- tetragonal Pb2HfZrO6 (P4mm): r2SCAN cell volume (10 atoms) 143.9 Å³
- Cu3LaAs2 (P-3m1): PBEsol unit cell volume 101.1 Å³, number of formula units Z 1